Compound; Symmetry; Theory; Result
YSH; P-6m2, hexagonal; AM05; "unit-cell volume 43.82 Å³; number of formula units Z 1"
SrCuSn2; Cmcm; PBE; unit-cell volume (Z = 4) 418.1 Å³